Simulation summary

r2SCAN+rVV10 run on Pm-3m Ti3InN(111) on P-3m1 ZrSe2(0001) finished: shortest distance across = 2.48 Å, interface dipole = -0.66 eV
r2SCAN meta-GGA run on Ta2BaF12 (P1) finished: electron Frohlich coupling = 31.4, hole Frohlich coupling = 30.3, mean longitudinal polar phonon = 38 meV
r2SCAN+U run on Mn2Si2O7 (Cmcm) finished: shear modulus = 39.1 GPa, Young's modulus = 103 GPa, Poisson ratio = 0.32, density = 3.47 g/cm³, hydrostatic bulk modulus = 86.6 GPa, universal anisotropy index = 3.8
AM05 run on SnW5 (Cmmm) (remark: doubtful: it includes the strain energy of another functional's geometry) finished: formation energy = 0.33 eV/atom